formula & symmetry & system & method & density of states within about 0.4 eV of the Fermi level [states/eV per atom] \\
\hline
ZrAuGaSn & Pmmm & Zn atom occupying a Ga lattice site (Zn$_{Ga}$), substituted fraction x = 1/8 & HISS & 0.328 \\
TiNbCSn & P-3m1 & neutral Nb vacancy, 32-atom cell & GGA-PBEsol & 0.484 \\
BaCu$_{2}$Sb$_{2}$ & P4/nmm & neutral vacant Sb site (Va$_{Sb}$) (4-fold site), 30 atoms/cell & r²SCAN+SOC & 0.302 \\
PtPd6Au2 & C2/m & neutral Pd vacancy (next to 1 Au, 8 Pd and 3 Pt), 36-atom cell & mBEEF & 1.308 \\